DFT results

- InBiO4 (Cmcm, no. 63): LDA unit-cell volume (Z = 4) 355.4 Å³, volume per atom 14.81 Å³
- Fe2MnSi (Fm-3m, no. 225): RPBE unit-cell volume (16 atoms) 178.7 Å³
- NaMg4LaSb4 (P2/m, no. 10): PET-OMat-S+D3(BJ) (machine-learned potential) unit-cell volume 280.5 Å³, number of formula units Z 1
- BaSrZrSnO6 (F-43m, no. 216): PW91 unit-cell volume 581.7 Å³, number of atoms in the cell 40, volume per atom 14.54 Å³
- Na8UO6 (R-3, no. 148): r²SCAN unit-cell volume (hexagonal axes, 45 atoms) 616.0 Å³
- Cs2PdC2 (P-3m1, no. 164): r²SCAN unit-cell volume (5 atoms) 147.4 Å³
- GeTa3Se6 (P63/mcm, no. 193): r²SCAN unit-cell volume 446.2 Å³, number of formula units Z 2
- Pd2CuZn8 (P-1, no. 2): r²SCAN unit-cell volume (Z = 1) 150.3 Å³
- Ba3BiSnO4 (P4/nmm, no. 129): r²SCAN unit-cell volume 410.4 Å³, number of atoms in the cell 18, volume per atom 22.80 Å³
- rock-salt KF: PBE+D3(BJ) unit-cell volume 154.3 Å³, number of formula units Z 4
- MnAuO3 (P21/m, no. 11): PET-OMat-S (machine-learned potential) (remark: not the ground state) unit-cell volume (10 atoms) 137.2 Å³
- PtRu2 (P-3m1, no. 164): PET-OMat-S (machine-learned potential) unit-cell volume (3 atoms) 43.27 Å³, volume per atom 14.42 Å³
- PdHfF6 (R-3): r²SCAN unit-cell volume (hexagonal axes, Z = 3) 364.3 Å³
- NiIr2O5 (C2/c, no. 15): r2SCAN+U unit-cell volume 343.7 Å³, number of formula units Z 4
- Sc4C2SbAs (P-6m2, no. 187): BLYP unit-cell volume 143.7 Å³, number of atoms in the cell 8, volume per atom 17.97 Å³
- HfTaNbC3 (I4mm, no. 107): r²SCAN unit-cell volume 138.8 Å³, number of atoms in the cell 12